DFT results

[r2SCAN] La2MgNi3Ge4 (P-4m2): mean Bader basin volume (La) = 21.3 Å³, mean Bader basin volume (Mg) = 6.0 Å³, mean Bader basin volume (Ni) = 15.8 Å³, mean Bader basin volume (Ge) = 21.5 Å³
[r2SCAN] yttrium oxycyanamide (P-3m1): mean Bader basin volume (Y) = 12.8 Å³, mean Bader basin volume (C) = 7.5 Å³, mean Bader basin volume (O) = 14.0 Å³, mean Bader basin volume (N) = 18.1 Å³